Computed values

We ran DFT-r2SCAN on ScAu4Zn2Al [R-3m] and found that its formation energy from the elements is -0.45 eV atom⁻¹.

When NbRu2Ag [No. 123] is calculated with optB88-vdW (remark: doubtful: it includes the strain energy of another functional's geometry), the formation energy from the elements is 0.11 eV atom⁻¹.

We ran r2SCAN+rVV10 on Cs2Li2BeAl2As4 [Ibam] and found that its formation energy from the elements is -0.52 eV atom⁻¹.

We ran DFT-PBEsol on In4Au4BiSb3 [No. 215] and found that its formation energy from the elements is -0.07 eV atom⁻¹.

We ran r2SCAN+rVV10 on a random alloy of GeSe1.5S0.5 [Fdd2] and found that its formation energy from the elements is -0.31 eV atom⁻¹.

We ran r2SCAN+rVV10 on Rb2LiLuBr6 [No. 225] and found that its formation energy from the elements is -2.01 eV atom⁻¹.

When InO [Pnnm] is calculated with DFT-r2SCAN, the formation energy from the elements is -1.41 eV atom⁻¹.

When BaSmCl5 [No. 15] is calculated with r2SCAN+rVV10, the formation energy from the elements is -2.88 eV atom⁻¹.

When Hg3SSe2 [Cmc21] is calculated with DFT (LDA) (remark: doubtful: it includes the strain energy of another functional's geometry), the formation energy from the elements is -0.20 eV atom⁻¹.

When tristrontium tellurate [No. 14] is calculated with r2SCANh, the formation energy from the elements is -2.55 eV atom⁻¹.

We ran r2SCAN+U on Mn2AlO4 [No. 62] and found that its formation energy from the elements is -2.45 eV atom⁻¹.

In experiments on SrBr2 (P4/n), the formation enthalpy is -171 kcal/mol (298 K). When strontium dibromide [No. 164] is calculated with r2SCAN+rVV10, the formation energy from the elements is -2.36 eV atom⁻¹.

When Fe2Pd3Au3 [No. 47] is calculated with DFT-r2SCAN, the formation energy from the elements is -0.09 eV atom⁻¹.

We ran DFT-HSE06 on V2CSn MAX phase and found that its formation energy from the elements is -0.43 eV atom⁻¹.

When In4BiSb3S12 [Pm] is calculated with r2SCAN+D3(BJ)-ATM, the formation energy from the elements is -0.64 eV atom⁻¹.

When Cu3SeS2 [No. 164] is calculated with DFT-r2SCAN, the formation energy from the elements is -0.26 eV atom⁻¹.

When Cs2TlErBr6 [No. 14] is calculated with r2SCAN+rVV10, the formation energy from the elements is -1.91 eV atom⁻¹.

We ran r2SCAN+rVV10 on V3Mo5 [No. 229] and found that its formation energy from the elements is -0.12 eV atom⁻¹.

We ran DFT-PBE on CrB-type scandium monosilicide and found that its formation energy from the elements is -0.84 eV atom⁻¹.

We ran r2SCAN+rVV10 on C12H14Cl2O4 [C2/c] and found that its formation energy from the elements is -0.28 eV atom⁻¹.

When HfSnGe2O8 [Pmmm] is calculated with r2SCAN+rVV10, the formation energy from the elements is -2.33 eV atom⁻¹.

We ran r2SCAN+rVV10 on Li4Pm3TmTe8 [No. 166] and found that its formation energy from the elements is -1.52 eV atom⁻¹.

When BaAl3 [No. 194] is calculated with DFT-r2SCAN, the formation energy from the elements is -0.20 eV atom⁻¹.

When Fe2IrBr8 [No. 8] is calculated with r2SCAN+U+rVV10, the formation energy from the elements is -0.51 eV atom⁻¹.

We ran RPA@r2SCAN on TaSiP [No. 129] and found that its formation energy from the elements is -0.64 eV atom⁻¹.

We ran DFT-r2SCAN on TiMoSi4 [No. 12] and found that its formation energy from the elements is -0.41 eV atom⁻¹.

We ran DFT-r2SCAN on Ta4Ge [R-3m] and found that its formation energy from the elements is 0.00 eV atom⁻¹.

When YTlGeBr6 [No. 149] is calculated with DFT-r2SCAN, the formation energy from the elements is -1.50 eV atom⁻¹.

When C8H20Br4N2Pb [No. 14] is calculated with r2SCAN+rVV10, the formation energy from the elements is -0.29 eV atom⁻¹.

We ran DFT-PBEsol on AuMg2GaO4 [I-42m] and found that its formation energy from the elements is -1.82 eV atom⁻¹.

When C3H9Cl3MnN2O2 [Pca21] is calculated with r2SCAN+U+rVV10, the formation energy from the elements is -0.72 eV atom⁻¹.

When Pd2Al3O7 [No. 143] is calculated with DFT-r2SCAN, the formation energy from the elements is -2.17 eV atom⁻¹.